DFT results

## S1 Sc4 Se2 Zn1 in No. 10
r²SCAN results
interband part of Im ε(ω) at a photon energy of 0.5 eV: 46
interband part of Im ε(ω) at a photon energy of 0.75 eV: 28
interband part of Im ε(ω) at a photon energy of 1 eV: 24
interband part of Im ε(ω) at a photon energy of 1.25 eV: 19
interband part of Im ε(ω) at a photon energy of 1.5 eV: 15
interband part of Im ε(ω) at a photon energy of 2 eV: 10

## Al2 Pd4 Sc3 in No. 164
r²SCAN results
interband part of Im ε(ω) at a photon energy of 3 eV: 10
interband part of Im ε(ω) at a photon energy of 5 eV: 7.6

## Ca1 Co4 Cu3 O12 in No. 204
r2SCAN+U results
interband part of Im ε(ω) at a photon energy of 3 eV: 8.8
interband part of Im ε(ω) at a photon energy of 5 eV: 5.9

## Ca1 Pt1 Zn11 in No. 12
r²SCAN results
interband part of Im ε(ω) at a photon energy of 3 eV: 12
interband part of Im ε(ω) at a photon energy of 5 eV: 5.2